Calculated properties

Formula, Symmetry, Functional, Total magnetic moment per atom [μB per atom]
tetragonal Pd4Be3, P4/mmm, r²SCAN, 0.0
orthorhombic PbBrF, Pnma, r²SCAN, 0.0